First-principles data

tetragonal HfPd2Ag (#139)
functional: r²SCAN
remark: without LO-TO splitting
top zone-centre optical mode: 178 cm⁻¹